4H(b)-tantalum(IV) selenide | r2SCAN+rVV10 | states at Fermi level with spin-orbit coupling 0.47 per eV per atom
rubidium chloride (RbCl) in R3m, rhombohedral | DFT (PBEsol) | computed smallest direct gap 4.755 eV [lab value: RbCl (Fm-3m): band gap = 8.3 eV]
CaAg6Ge2 in P4/mmm, tetragonal | SOGGA | volume 18.2 Å³ per atom
indium gallium zinc oxide (InGaZnO4) in P2/m, monoclinic, (V_Ga + Mg_Zn) complex, compositionally ordered alloy | PBE0 | metastable transition level above valence band (-2/-3) 2.03 eV
CdZnSe2 in Pmn21, Se on Cd's site | r2SCAN+rVV10 with HSE06 band edges (remark: further charges may be stable) | unpaired electrons (charge +2) 0.00 | unpaired electrons (charge +1) 1 | unpaired electrons (charge 0) 0.00 | unpaired electrons (charge -2) 0.00
La2SiO5 (10-1) covered by La2O2S (01-11) | r2SCAN+rVV10 with HSE06 band edges | valence offset (film less substrate) 1.04 eV | conduction offset (film less substrate) -1.12 eV
BaSrAg2Se2F2 in P4mm, tetragonal | r2SCAN with spin–orbit coupling | undoped Seebeck coefficient (900 K) -485 μV/K
strontium disilicide (SrSi2) in P63mc, hexagonal | r2SCAN+rVV10 | density 3.08 g/cm³ | energy above competing phases 143 meV/atom | cohesive energy 4.16 eV/atom [lab value: SrSi2 (phase not stated): density = 3.35 g/cm³ (cubic)]
Rb2HgPdF6 in Fm-3m, cubic | DFT (r2SCAN) | field gradient Vzz (Rb) -0.089 ×10²¹ V/m² | field gradient's asymmetry (Rb) 0.00 | quadrupole coupling size (Rb) 0.288 MHz | highest NQR line (Rb) 0.144 MHz | field gradient Vzz (F) 13.3 ×10²¹ V/m² | field gradient's asymmetry (F) 0.00
In5Sb3Te3 in Pmm2, orthorhombic | DFT (PBEsol) | lowest optical phonon at the zone centre (negative if imaginary) 22.81 cm⁻¹
Y5AgS8 in I-4, tetragonal | DFT (r2SCAN) | electron Frohlich coupling 1.92 | electron polaron binding 67 meV | electron polaron mass 1.6 m_e | hole Frohlich coupling 2.31 | hole polaron binding 82 meV | hole polaron mass 2.4 m_e
Ba2Mg6Au3 in P-62m, hexagonal | DFT (r2SCAN) | colour CIELAB (L*) 88 | colour CIELAB (a*) 1 | colour CIELAB (b*) 1 | colour CIELAB (C*) 2
Ta4Al2CN in P-3m1, neutral O interstitial, 32-atom cell | AM05 | density of states within about 0.4 eV of the Fermi level 0.315 states/eV per atom
SrIn4S7 in Pmmn, orthorhombic | r2SCAN+rVV10 | energy above hull 84 meV/atom | cohesive energy 3.83 eV/atom | density 4.21 g/cm³
I4/mcm V5Si3(110) on P63/mmc La(0001) | r2SCAN+rVV10 | work of separation 3.00 J/m² | shortest distance across 2.59 Å | contact potential 1.50 eV
LuCuSi (10-10) surface in P63/mmc, hexagonal, CuSi-terminated, with CuSi beneath | DFT (r2SCAN) | work function 4.75 eV
MnFe3 in P4/mmm | DFT-LDA | net magnetic moment 1.72 μB per atom
ZnMn2GaO6 in P1, triclinic | r2SCAN+U | magnetisation 0.83 T
La2AgSn8 in P4/mmm, tetragonal, 119Sn Mössbauer spectrum | DFT (r2SCAN) | mean isomer shift against CaSnO3 or SnO2 2.57 mm/s
Zr6Ru5Pd in Immm, orthorhombic | DFT (r2SCAN) | permittivity at 633 nm (ε1) 1.1 | permittivity at 633 nm (ε2) 18
Y2Rh3PdGa4 in P-4m2, tetragonal | DFT (r2SCAN) | wavelength (dip in reflectance) 570 nm | reflectance (dip in reflectance) 50 %
ScMgZn2 in Fm-3m, cubic | DFT (r2SCAN) | bulk modulus 73 GPa
La2AuGa4Al3 in P-4m2, tetragonal | DFT (r2SCAN) | permittivity at 633 nm (ε1) -3.0 | permittivity at 633 nm (ε2) 32
Sc2HfP in Cmcm, orthorhombic | DFT (r2SCAN) | states at the Fermi level 0.66 per eV per atom
Cr2Ti7O17 in P-1, triclinic | r2SCAN+U | energy above hull 23 meV/atom | density 4.38 g/cm³
Ba3BeZr6Cl18 in R-3c, rhombohedral | r2SCAN+rVV10 | hole mass (in the ab plane) 22 m_e | hole mass (along c) 13 m_e
PbPdCl4 in I-4m2, tetragonal | hybrid DFT (HSE06) | computed least direct gap 2.91 eV | computed band gap with spin-orbit coupling 2.24 eV | computed least direct gap with spin-orbit coupling 2.24 eV
BaF2 in P63/mmc, at 12 GPa | hybrid DFT (HSE06) | onset of strong absorption (10 per μm) 9.273 eV | reflectance at 589 nm 5.818 % | refractive index at 589 nm 1.636 | extinction coefficient at 589 nm 0.000 | refractive index at 193 nm 1.742 | extinction coefficient at 193 nm 0.000 [lab value: BaF2 (Fm-3m) at ambient pressure: refractive index = 1.46 (infrared optical material)]
ScTe4 in P4/mcc, tetragonal | PBEsol with spin–orbit coupling | electron phonon coupling lambda 0.42 | three lowest branches share of lambda 16 % | superconducting temperature 0.29 K | superconducting temperature anisotropic 0.31 K | superconducting temperature by McMillan's formula 0.34 K | superconducting temperature by Allen and Dynes formula 0.34 K
K2TiSe3 in C2/c, monoclinic | r2SCAN+rVV10 | distance to the next valence band 0.19 eV
TlUF6 in Fm-3m, cubic | r2SCAN+U | volume 28.8 Å³ per atom
MnPd2As in Fm-3m | DFT (r2SCAN) | net magnetic moment 1.09 μB per atom